First-principles data

Formula	Space group	Method	Remark	DD-r2SCANH minimum direct gap minus fundamental gap [eV]
Ba3O9Sm2W	#164	DD-r²SCANH	4f levels left out	0.07
O3W	#129	DD-r²SCANH with spin-orbit coupling	-	0.00
alpha-Al2O3	R-3c	DD-r²SCANH	-	0.00
As3I5In2Zn4	#38	DD-r²SCANH with spin-orbit coupling	-	0.00
CuNbRb2Te4	#70	DD-r²SCANH with spin-orbit coupling	-	0.36